First-principles data

CoIr2Te4 [Fd-3m]
functional: r²SCAN
theoretical band gap: 0.25 eV

CrTiS4 [C2/m]
functional: HSE06
theoretical band gap: 0.00 eV

CoMnV6 [Cmmm]
functional: HSE06
theoretical band gap: 0.00 eV

BrCl5Na2Th [Cm]
functional: HSE06+D3(BJ)
theoretical band gap: 6.09 eV

As2Ba3O8 [R-3m]
functional: an optimally tuned hybrid with spin-orbit coupling
theoretical band gap: 7.52 eV

Cd2Cl6Hg [C2/m]
functional: HSE06
theoretical band gap: 3.80 eV

GePtSrZn3 [P-6m2]
functional: r²SCAN
theoretical band gap: 0.00 eV

C4H20Cl6Ir2O6 [P-1], uniaxial strain ε = +3% along [100]
functional: rVV10
theoretical band gap: 1.91 eV

Br8NbRbTl2 [P2/m]
functional: HSE06
theoretical band gap: 1.12 eV

Ac3Co2NaO9 [P321]
functional: r²SCAN+U
theoretical band gap: 1.27 eV

CdGeN2 [I-42d]
functional: GLLB-SC
theoretical band gap: 1.70 eV

Bi2SbSe3 [P-3m1]
functional: HSE06
theoretical band gap: 0.00 eV

MoO4Sn [Pnna]
functional: HSE06
theoretical band gap: 1.98 eV

Y3Zn2CdIn6 [C2/m], -1% uniaxial strain along [010]
functional: r²SCAN+D3(BJ)-ATM
theoretical band gap: 0.00 eV

Br3CdI3Sn2 [Cm]
functional: DSH
theoretical band gap: 3.12 eV

Ag2CdSiSe3S [Cm]
functional: evGW0
theoretical band gap: 1.80 eV